DFT results

BaSO4 (Pnma), hole-type charge carriers / r2SCAN + SOC (remark: The holes are so heavy that they may hop rather than move in bands, which the calculation assumes) / Seebeck coefficient α for a doping density of 1e+18/cm³ at 900 K 911 μV/K / Seebeck coefficient α for a doping density of 1e+19/cm³ at 900 K 712 μV/K / Seebeck coefficient α for a doping density of 1e+20/cm³ at 900 K 514 μV/K / Seebeck coefficient α for a doping density of 1e+21/cm³ at 900 K 317 μV/K